DFT results

r²SCAN gives monoclinic Cu1 Nb5 (P2/m) a Debye temperature (elastic) of 309.5 K.
GGA-PBEsol predicts that rhombohedral In3 O8 Sc1 Zn2 (R3̄m) has a Debye temperature (elastic) of 455.8 K.
r²SCAN predicts that orthorhombic Sc1 Si1 (Pnma) has a Debye temperature (elastic) of 610.6 K.
GGA-PBEsol predicts that monoclinic Ge3 La3 Ru2 (C2/m) (on the lattice of La3Ru2Sn3) has a Debye temperature (elastic) of 221.9 K.